Simulation summary

Calculations on the O_N–Si_Ga center in wurtzite gallium nitride with HSE06 yield a metastable transition level above valence band (+1/0) of 3.04 eV and a metastable transition level below conduction band (+1/0) of 0.15 eV.

With r2SCAN, we obtain for S on O's site next to a vacancy of Si in alpha-quartz SiO2 (P3221) a metastable transition level above valence band (+2/+1) of 3.95 eV, a metastable transition level above valence band (+1/0) of 1.92 eV, a metastable transition level above valence band (0/-1) of 4.55 eV, a metastable transition level above valence band (-1/-2) of 4.44 eV and a metastable transition level above valence band (-2/-3) of 6.23 eV.

With r2SCAN, we obtain for Si on Hf's site next to a vacancy of Zr in HfZrO4 (Pc) (an ordered alloy) (remark: Si_Hf–v_Zr(-4) may not be converged; Si_Hf–v_Zr can rearrange into a lower defect) a metastable transition level above valence band (-3/-4) of 0.82 eV.

With HSE06, we obtain for the C_O–Ti_Hf center in monoclinic hafnia a metastable transition level above valence band (+5/+4) of 1.70 eV, a metastable transition level below conduction band (+5/+4) of 3.98 eV, a metastable transition level above valence band (+4/+3) of 2.44 eV, a metastable transition level below conduction band (+4/+3) of 3.25 eV, a metastable transition level above valence band (+3/+2) of 2.16 eV and a metastable transition level below conduction band (+3/+2) of 3.53 eV.